r²SCAN+rVV10 predicts that lanthanum sulfide bromide (LaSBr) (P21/c, #14) has an E_above_hull of 0.0 meV/atom, an atomisation energy per atom of 5.37 eV/atom and a density of 4.72 g cm⁻³. In the lab, LaSBr (CeSI type, orthorhombic, Pbca) shows a density of 4.72 g/cm³ (X-ray density).
DFT-r2SCAN predicts that Sr2CoIn3 (P63/mmc) has a max. atomic-sphere spin moment ms of 1.97 μ_B and an energy of the lowest competing magnetic order relative to the lowest altermagnetic order of -9.0 meV per magnetic atom.
DFT-r2SCAN predicts that LiScPd2 (P4/mmm, #123) has a 3d-projected electron count per Sc site in the occupied bands of 1.8, a mean energy of the filled scandium 3d states measured from the Fermi level of -2.51 eV, a 4d-projected electron count per Pd site in the occupied bands of 9.4 and a mean energy of the filled palladium 4d states measured from the Fermi level of -3.27 eV.
r²SCAN+rVV10 with HSE06 band edges gives the Ba self-interstitial in BaGa2Se4 (Cccm, #66) (in the growth that favours it most) (remark: further charges may be stable) a formation energy (EF = Eg/2) of 0.55 eV.
DFT-HSE06 gives Ag2PdBr2Cl2 (Cmce, #64) a calculated band gap Eg of 1.98 eV.
r²SCAN+rVV10 gives In2SiSeS2 (P-1) a 5s-projected electron count per In site in the occupied bands of 1.8, an In 5s-band center vs. VBM (occupied states) of -3.22 eV, a 5p-projected electron count per In site in the occupied bands of 1.1, a 3p-projected electron count per Si site in the occupied bands of 2.2, a 4p-projected electron count per Se site in the occupied bands of 4.5 and a Se 4p-band center vs. VBM (occupied states) of -2.79 eV.
r²SCAN+U gives Ba2YFe3O8 (P4/mmm, #123) a Vzz(Ba) of 6.19 ×10²¹ V/m², a (Vxx − Vyy)/Vzz at the Ba site of 0.00, a magnitude of the Ba quadrupole coupling constant of 35.3 MHz, a maximum barium nuclear quadrupole resonance (NQR) frequency of 17.7 MHz, a Vzz(Y) of -0.102 ×10²¹ V/m² and a (Vxx − Vyy)/Vzz at the Y site of 0.00.
DFT-r2SCAN predicts that MgCrVS4 (Imma, #74) has an effective mass of electrons of 1.30 m_0.
DFT-r2SCAN gives NaLi11Ag6BiSb5 (Pmm2) a magnetization M of 0.00 μB per atom.
DFT-r2SCAN predicts that YAg4Al2 (I4/mmm) (remark: metallic, and in good metals electrons carry most of the heat) has an electronic contribution to the thermal conductivity at 300 K (Wiedemann–Franz law) of 38 W/(m·K), a Pugh's ratio B/G of 2.78, a P-wave velocity VP of 4.50 km/s, a S-wave velocity VS of 2.22 km/s, an average speed of sound of 2.49 km/s, a θD of 282 K and a minimum lattice thermal conductivity of 0.72 W/(m·K).
r²SCAN+rVV10 predicts that ScCd3AlO6 (R3m, #160) has a calculated band gap Eg of 1.13 eV.
r²SCAN+rVV10 predicts that CuNb2Se4 (P3m1, #156) has an interband ε2 at 3 eV of 10 and an interband ε2 at 5 eV of 12.